Simulation summary

Cmcm CaSO4(001) on R-3m Bi4Te3(10-11) | r2SCAN+rVV10 | interfacial work of separation 0.27 J/m² | shortest distance across the interface 2.80 Å | dipole potential step across the interface 0.01 eV
film of hexagonal Ru(0001) on perovskite GdGaO3(110) | r2SCAN+rVV10 (remark: this method failed a lab check: work of separation) | interfacial work of separation 1.54 J/m²